Crystal & Symmetry & Theory & Remark & Result \\
\hline
Ba3CrO5 & I4/mcm & r2SCAN+U & - & total spin moment per formula unit 0.00 μB \\
MnCo2In3 & P4/mmm & DFT (r2SCAN) & another spin order may be lower & total magnetic moment 5.36 μB/formula unit \\
Ca2AuSi3 & Fmmm & DFT (r2SCAN) & - & net magnetic moment 0.00 μB per formula unit \\
GdHO2 & P2_1/m & DFT-PBEsol & other calculations of this phase find no net moment & total magnetic moment 7.0 μB/formula unit \\
TiW2 & I4/mmm & DFT (r2SCAN) & - & total magnetic moment 0.00 μB/formula unit \\
Fe2Co2Ge & R-3m & DFT-PBEsol & - & total magnetic moment per formula unit 7.35 μ_B \\
MgMn2HgSTe3 & Pm & PBEsol+SOC & not the ground state & magnetic moment 9.92 μB/formula unit \\
Ag2ZnGeS4 & I-42m & HSEsol & - & total spin moment 0.00 μB per formula unit \\
Fe2Co3PtNi2 & Pmmm & AM05 & another spin order may be lower & total spin moment per formula unit 11.88 μB \\
perovskite gadolinium scandate & - & HSEsol & other calculations of this phase find no net moment & total magnetic moment 7.0 μB/formula unit \\
ScFeGe & P-62m & DFT (LDA) & other calculations of this phase find no net moment & total magnetic moment 1.48 μB per formula unit \\
LiTl2AlF6 & Fm-3m & r2SCAN+rVV10 & - & magnetic moment 0.00 μB/formula unit \\